DFT results

BaZrSeS2 (P4/mmm) was studied in r²SCAN+rVV10, where its centre of gravity of the occupied S 3p states with respect to the top of the valence band equals -2.43 eV. Within DFT-r2SCAN, Ca3Ga2As4 (C2/c) is found to have a centre of gravity of the occupied As 4p states with respect to the top of the valence band of -2.49 eV. Cs2NaAsCl6 (Fm-3m) was studied in r²SCAN+rVV10, where its centre of gravity of the occupied Cl 3p states with respect to the top of the valence band equals -1.83 eV. Within r²SCAN+rVV10, BaBiS3 (P212121) is found to have a centre of gravity of the occupied S 3p states with respect to the top of the valence band of -2.41 eV. Bi4CdSe7 (P-3m1) was studied in r²SCAN+rVV10, where its centre of gravity of the occupied Se 4p states with respect to the top of the valence band equals -2.46 eV. Within r²SCAN+rVV10, Ca3Ga2Sb4 (C2/c) is found to have a centre of gravity of the occupied Sb 5p states with respect to the top of the valence band of -2.67 eV. Fr2LiInSb2 (Ibam) was studied in r²SCAN+rVV10, where its centre of gravity of the occupied Sb 5p states with respect to the top of the valence band equals -1.47 eV. Cs2Sn3Cl8 (C2/m) was studied in r²SCAN+rVV10, where its centre of gravity of the occupied Cl 3p states with respect to the top of the valence band equals -2.51 eV. Within r²SCAN+rVV10, RbBiIn2I6 (R3) is found to have a centre of gravity of the occupied In 5s states with respect to the top of the valence band of -3.31 eV, an indium 5p occupation number per atom of 1.1, an iodine 5p occupation number per atom of 5.3 and a centre of gravity of the occupied I 5p states with respect to the top of the valence band of -2.65 eV. Within r²SCAN+rVV10, Ca3Bi2Te6 (R-3m) is found to have a centre of gravity of the occupied Te 5p states with respect to the top of the valence band of -2.13 eV. Within r²SCAN+rVV10, BiRhBr6 (C2) is found to have a centre of gravity of the occupied Br 4p states with respect to the top of the valence band of -2.49 eV. AuGaS2 (Fdd2) was studied in DFT-r2SCAN, where its centre of gravity of the occupied S 3p states with respect to the top of the valence band equals -3.15 eV. CsSb2Br7 (P-1) was studied in r²SCAN+rVV10, where its centre of gravity of the occupied Br 4p states with respect to the top of the valence band equals -1.82 eV. Al2Te2Se (Imm2) was studied in r²SCAN+rVV10, where its centre of gravity of the occupied Se 4p states with respect to the top of the valence band equals -2.02 eV. Na3Mn2US6 (C2/m) was studied in DFT-r2SCAN, where its centre of gravity of the occupied S 3p states with respect to the top of the valence band equals -2.51 eV. Cs3PaS8 (I-42m) was studied in r²SCAN+rVV10, where its centre of gravity of the occupied S 3p states with respect to the top of the valence band equals -2.69 eV. CsGaAsH (P3m1) was studied in r²SCAN+rVV10, where its centre of gravity of the occupied As 4s states with respect to the top of the valence band equals -9.79 eV, its arsenic 4p occupation number per atom equals 3.9, its centre of gravity of the occupied As 4p states with respect to the top of the valence band equals -1.56 eV, its hydrogen 1s occupation number per atom equals 1.3 and its centre of gravity of the occupied H 1s states with respect to the top of the valence band equals -3.89 eV. CsTlGeBr4 (I4mm) was studied in r²SCAN+rVV10, where its centre of gravity of the occupied Ge 4s states with respect to the top of the valence band equals -7.04 eV, its germanium 4p occupation number per atom equals 1.7, its bromine 4p occupation number per atom equals 5.4 and its centre of gravity of the occupied Br 4p states with respect to the top of the valence band equals -2.92 eV. Tl3La2BiTe6 (C2/m) was studied in r²SCAN+rVV10, where its centre of gravity of the occupied Te 5p states with respect to the top of the valence band equals -2.11 eV. Within r²SCAN+rVV10, KCmNb6Cl18 (R3) is found to have a centre of gravity of the occupied Nb 4d states with respect to the top of the valence band of -3.20 eV, a chlorine 3p occupation number per atom of 5.3 and a centre of gravity of the occupied Cl 3p states with respect to the top of the valence band of -4.40 eV. Rb2CdSiS4 (Fddd) was studied in r²SCAN+rVV10, where its centre of gravity of the occupied S 3p states with respect to the top of the valence band equals -1.92 eV. Rb4SnBr6 (R-3c) was studied in r²SCAN+rVV10, where its centre of gravity of the occupied Br 4p states with respect to the top of the valence band equals -2.03 eV. Within r²SCAN+rVV10, Ba2BiInSe5 (Cmc21) is found to have a centre of gravity of the occupied In 5s states with respect to the top of the valence band of -5.84 eV, an indium 5p occupation number per atom of 1.6, a selenium 4p occupation number per atom of 4.9 and a centre of gravity of the occupied Se 4p states with respect to the top of the valence band of -1.69 eV. AgGaCr4Se8 (F-43m) was studied in DFT-r2SCAN, where its centre of gravity of the occupied Cr 3d states with respect to the top of the valence band equals -2.10 eV, its selenium 4p occupation number per atom equals 4.6 and its centre of gravity of the occupied Se 4p states with respect to the top of the valence band equals -2.93 eV. Within r²SCAN+U+rVV10, Fr4FeSbCl12 (P4/mmm) is found to have a centre of gravity of the occupied Cl 3p states with respect to the top of the valence band of -1.94 eV. Within r²SCAN+rVV10, Cs2PbSe2S (C2/m) is found to have a centre of gravity of the occupied Se 4p states with respect to the top of the valence band of -0.72 eV, a sulfur 3p occupation number per atom of 4.7 and a centre of gravity of the occupied S 3p states with respect to the top of the valence band of -1.66 eV. Tl3AcBi2Te6 (C2/m) was studied in r²SCAN+rVV10, where its centre of gravity of the occupied Te 5p states with respect to the top of the valence band equals -1.98 eV. Within r²SCAN+rVV10, GeNb2Se4 (P21/c) is found to have a centre of gravity of the occupied Se 4p states with respect to the top of the valence band of -3.69 eV. TlBaMnBr5 (C2/c) was studied in r²SCAN+U+rVV10, where its centre of gravity of the occupied Mn 3d states with respect to the top of the valence band equals -2.81 eV, its bromine 4p occupation number per atom equals 5.6 and its centre of gravity of the occupied Br 4p states with respect to the top of the valence band equals -1.28 eV. CsIn5Te8 (C2/m) was studied in r²SCAN+rVV10, where its centre of gravity of the occupied Te 5s states with respect to the top of the valence band equals -10.63 eV, its tellurium 5p occupation number per atom equals 4.4 and its centre of gravity of the occupied Te 5p states with respect to the top of the valence band equals -2.06 eV. Within r²SCAN+rVV10, CsBe2GaCl6 (C2/c) is found to have a centre of gravity of the occupied Cl 3p states with respect to the top of the valence band of -2.01 eV. Within r²SCAN+U+rVV10, LiMnInI4 (P21/m) is found to have a centre of gravity of the occupied I 5p states with respect to the top of the valence band of -1.88 eV.